DFT results

Within r²SCAN+rVV10, Y2CeLi3Te6 [#12] is found to have a net spin moment of 0.08 Bohr magnetons per atom.